Simulation summary

AgZr2 (Fmmm) / PET-MAD-S 1.6 (machine-learned potential) / unit cell volume: 256.9 Å³ / number of formula units Z: 4